DFT results

MgMn2Au3 (#123) by LDA (remark: not the ground state) => magnetic moment 1.34 μB/atom
chalcopyrite In0.5Al0.5As, Mg incorporated on the In sublattice (Mg_In), in the growth that favours it most by r2SCAN+rVV10 with HSE06 band edges => formation energy with Fermi level in mid gap 0.28 eV
Rb3Np3SnS8 (R-3m) by r2SCAN+rVV10 => magnetic moment 0.00 μB/atom
ordered Bi2Te1.5Se1.5 (#160) by r2SCAN+rVV10 and r2SCAN => electron Frohlich coupling 0.388, electron polaron binding 6.4 meV, electron polaron mass 0.17 m_e, hole Frohlich coupling 0.500, hole polaron binding 8.3 meV, hole polaron mass 0.29 m_e
Hf3PdN (#63) by r2SCAN => electrons per atom (filled shells, Hf 5d) 2.8, band centre from the Fermi level (filled shells, Hf 5d) -2.48 eV, electrons per atom (filled shells, Pd 4d) 9.1, band centre from the Fermi level (filled shells, Pd 4d) -4.09 eV, electrons per atom (filled shells, N 2p) 4.1, band centre from the Fermi level (filled shells, N 2p) -5.29 eV
CoMoTeO6 (#18) by r2SCAN+U+rVV10 => highest phonon frequency 980 cm-1, highest longitudinal phonon frequency at gamma 978 cm-1, mean phonon frequency 362 cm-1, Debye temperature of the mean phonon frequency 694 K, widest phonon gap 103 cm-1, zero point energy 67.3 meV/atom
Ca2MoO5 (#5) by r2SCAN => vibrational free energy (50 K) 66 meV/atom, vibrational free energy (100 K) 65 meV/atom, vibrational free energy (200 K) 55 meV/atom, vibrational free energy (298 K) 39 meV/atom, vibrational free energy (600 K) -49 meV/atom, vibrational free energy (1000 K) -220 meV/atom
MnGeSe3 (#11) by r2SCAN+rVV10 => nearest neighbours (Ge–Se) 2.50 Å, nearest neighbours (Mn–Se) 2.52 Å